Computed values

tetragonal TaNi$_5$Al$_4$ intermetallic (P4/mmm, #123)
functional: PET-OMat-S (machine-learned potential)
cell volume V: 124.6 Å³
number of formula units Z: 1